First-principles data

Compound	Symmetry	System	Theory	Remark	Result
intermetallic Ba3Ga2Sn4	No. 12	-	DFT (r2SCAN)	-	C_abs/V of a small sphere in water (400–700 nm) 11 μm²/μm³; C_abs/V of a small sphere in water (700–1350 nm) 3.8 μm²/μm³
K3TlSc2S6 (potassium thallium scandium sulfide)	No. 12	(131)-oriented surface	DFT (r2SCAN)	-	surface ionization energy 5.0 eV
Ti4Ag3	I4/mmm	-	DFT (r2SCAN)	-	ε1 at 633 nm -2.9; ε″(633 nm) 29
PtP2S6	C2	-	r2SCAN + SOC	The undoped crystal's own electrons and holes change the coefficient by 10 μV/K or more up to 10¹⁸ per cm³ at 900 K, and the second set's often at heavier doping and lower temperature too. Those values hang on the gap, and on giving electrons and holes the same relaxation time. r2SCAN usually makes a gap too narrow. HSE06 gives these bands a gap of 1.85 eV	thermoelectric power of the undoped crystal along its lowest-resistivity direction at 600 K -69 μV/K; thermoelectric power of the undoped crystal along its lowest-resistivity direction at 900 K -112 μV/K; Seebeck coefficient α without doping (second most conductive axis, T = 600 K) -324 μV/K; Seebeck coefficient α without doping (second most conductive axis, T = 900 K) -258 μV/K; zero-doping Seebeck coefficient at 600 K in the third most conductive principal direction -450 μV/K; zero-doping Seebeck coefficient at 900 K in the third most conductive principal direction -303 μV/K